Computed values

rhombohedral PaKP₂ (space group #166); r²SCAN+rVV10; energy above hull: 0.0 meV/atom; cohesive energy: 4.76 eV/atom; density: 5.02 g/cm³; formation energy with spin-orbit coupling: -1.059 eV/atom
monoclinic PuLaO₅ (space group #15); r²SCAN+U; energy above hull: 98 meV/atom; density: 6.53 g/cm³
Se (space group Cc); r²SCAN+rVV10; energy above hull: 102 meV/atom; cohesive energy: 2.60 eV/atom; density: 3.78 g/cm³; vs experiment: Se (P3121): cohesive energy = 227.2 kJ/mol (sublimation enthalpy to atoms); Se (gray, P3121): density = 4.809 g/cm³ (298 K)
monoclinic LiCs₂Cl₃ (space group #15); r²SCAN+rVV10; energy above hull: 9 meV/atom; cohesive energy: 3.45 eV/atom; density: 3.22 g/cm³
tetragonal ScSr₂SbO₆ (space group #87); r²SCAN; energy above hull: 0.0 meV/atom; cohesive energy: 5.68 eV/atom; density: 5.58 g/cm³; formation energy with spin-orbit coupling: -2.959 eV/atom; vs experiment: ScSr2SbO6 (tetragonal): density = 5.49 g/cm³
triclinic C₁₄H₁₇F₂NO₄ (space group #2); r²SCAN+rVV10; energy above hull: 232 meV/atom; cohesive energy: 4.75 eV/atom; density: 1.58 g/cm³
rhombohedral Be₂LiRbBr₆ (space group #148); r²SCAN+rVV10; energy above hull: 72 meV/atom; cohesive energy: 3.30 eV/atom; density: 3.21 g/cm³
NaErSi2O6 (space group C2/c); r²SCAN (remark: 4f levels left out); energy above hull: 0.0 meV/atom; density: 4.60 g/cm³